DFT results

Q: What does r²SCAN give for MgTaZn2 (space group P4/mmm, No. 123)?
A: The bare intraband plasma frequency ħω_p is 4.63 eV, the smallest principal Drude plasma energy ħω_p is 3.55 eV, the energy of the lowest-lying plasmon is 15.45 eV, the αs (opaque sample) is 42 %, the daylight transmittance of a 10 nm film is 21 % and the hyperbolic bandwidth is 0.00 eV.